## Nb4Co4Ga2BiSb [I-4]
vdW-DF2 results
unit cell volume (Z = 2): 437.4 Å³
volume per atom: 18.22 Å³

## FeCo2Zn [Fm-3m, cubic]
DFT-PBEsol results
unit cell volume: 176.4 Å³
number of atoms in the cell: 16

## Sc7Pd40Sn8Si [I4/mmm, tetragonal]
DFT (r2SCAN) results
unit cell volume: 1905 Å³
number of atoms in the cell: 112

## Cd2SrWO6 [C2/m]
r2SCAN+D3(BJ) results
unit cell volume: 273.6 Å³
number of atoms in the cell: 20

## Ba2CrS4 [Pnma, orthorhombic]
DFT (r2SCAN) results
unit cell volume (Z = 4): 748.2 Å³
volume per atom: 26.72 Å³

## rutile-type zirconium dioxide [P42/mnm, tetragonal]
RPBE results
unit cell volume: 79.80 Å³
number of atoms in the cell: 6

## NaSnF2Br [P21/m, monoclinic]
DFT (r2SCAN) results
unit cell volume (Z = 2): 205.5 Å³

## Cd2Au [I4/mcm, tetragonal]
AM05 results
unit cell volume: 243.8 Å³
number of atoms in the cell: 12